DFT results

crystal; space group; theory; result
barium yttrium silver selenide (Ba2YAg5Se6); C2/m, #12; DFT-HSE06; "calculated least direct gap 2.06 eV; calculated band gap with spin-orbit coupling 1.89 eV"
YbPS3; P2_1/c, #14; DFT-r2SCAN; "calculated least direct gap 0.70 eV; calculated band gap with spin-orbit coupling 0.34 eV"
Ba5(BO3)3Br; C222_1, #20; DFT-HSE06; calculated least direct gap 5.59 eV
Cs2Cd(SeO3)2; R-3m, #166; DFT-r2SCAN; calculated least direct gap 4.53 eV
SiSe; Cmc2_1, #36; DFT-HSE06; calculated least direct gap 0.98 eV
zirconium titanium iridium antimonide (ZrTiIr2Sb2); P-4m2, #115; DFT-HSE06; "calculated least direct gap 1.86 eV; density 10.64 g/cm³; energy above competing phases 14 meV/atom"
chromium titanium iridium oxide (CrTiIrO6); P4_2nm, #102; DFT-HSE06; calculated least direct gap 0.97 eV
CaCuScTeSe2; Cmcm, #63; DFT-HSE06; "calculated least direct gap 1.07 eV; calculated band gap with spin-orbit coupling 0.94 eV; calculated least direct gap with spin-orbit coupling 0.97 eV"
RaMgPH; P3m1, #156; DFT-HSE06; "calculated least direct gap 3.01 eV; calculated band gap with spin-orbit coupling 2.65 eV; calculated least direct gap with spin-orbit coupling 2.92 eV"
barium lanthanum oxide (Ba3La4O9); R3, #146; DFT-HSE06; "calculated least direct gap 4.40 eV; calculated band gap with spin-orbit coupling 4.35 eV; density 5.87 g/cm³; energy above competing phases 47 meV/atom"
rubidium gallium phosphide (Rb3GaP2); Ibam, #72; DFT-HSE06; "calculated least direct gap 1.29 eV; calculated band gap with spin-orbit coupling 1.28 eV"
NaYCoWO6; P2_1, #4; DFT-HSE06; "calculated least direct gap 3.76 eV; calculated band gap with spin-orbit coupling 3.64 eV"
C14H17N3O2; P-1, #2; DFT-HSE06; "calculated least direct gap 3.58 eV; calculated band gap with spin-orbit coupling 3.58 eV"
calcium tin oxide (Ca6Sn2O); Fm-3m, #225; DFT-HSE06; "calculated least direct gap 0.79 eV; calculated band gap with spin-orbit coupling 0.64 eV; calculated least direct gap with spin-orbit coupling 0.68 eV"
Zr8Mo4SbO20(PO4)7; P1; DFT-HSE06; "calculated least direct gap 4.83 eV; calculated band gap with spin-orbit coupling 4.81 eV; density 3.36 g/cm³; energy above competing phases 13 meV/atom"
C14H12N2O4; P-1, #2; DFT-HSE06; "calculated least direct gap 3.63 eV; calculated band gap with spin-orbit coupling 3.61 eV"